DFT results

formula & symmetry & system & functional & result \\
\hline
Cl$_{2}$Cs$_{2}$F$_{4}$Pt & I4/mmm & +2% [001] uniaxial strain, lateral dimensions fixed & DFT (r2SCAN) & average nearest-neighbour interatomic distance 2.340 angstrom; shortest bond length from Cl to its first coordination sphere 2.317 angstrom; distance from chlorine to the furthest atom in its first coordination sphere 2.317 angstrom \\
intermetallic Ti$_{2}$Sn & I4/mmm & cell parameters taken from Hf$_{2}$Sn & DFT-PBEsol & average nearest-neighbour interatomic distance 3.005 angstrom; average nearest-neighbor distance at the 14-coordinate Ti site 3.223 angstrom \\
strontium tin oxide (SrSnO$_{3}$) & Imma & shear strain of +6.75% between the [001] and [100] directions & DFT (r2SCAN) & average nearest-neighbour interatomic distance 2.151 angstrom; shortest bond length from Sr to its first coordination sphere 2.568 angstrom; distance from strontium to the furthest atom in its first coordination sphere 2.749 angstrom \\
intermetallic Ru$_{2}$CoNi$_{2}$Al$_{5}$ & P4mm & (1 1 0) face, thickness t = 8.3 Å & DFT (r2SCAN) & average nearest-neighbour interatomic distance 2.454 angstrom; film thickness (nucleus to nucleus) 6.353 angstrom; min. internuclear distance 2.341 angstrom \\